Calculated properties

TaSbO4 [Pnna] was studied in r2SCAN meta-GGA, where its mean electron effective mass equals 1.50 electron masses. tetragonal BeCl₂ [P4₂/nmc, No. 137] (temperature: 300) was studied in Boltzmann equation in r²SCAN+rVV10, where its mean lattice thermal conductivity at 300 K by the Boltzmann equation in r2SCAN equals 18.26 W/(m K), its lattice thermal conductivity in its worst direction at 300 K by the Boltzmann equation in r2SCAN equals 1.10 W/(m K), its mean width of the phonons, as a share of their frequency, in r2SCAN with dispersion forces at 300 K equals 1.1 % and its share of the lattice thermal conductivity that is tunnelling between modes at 300 K by the Boltzmann equation in r2SCAN equals 1.00 %.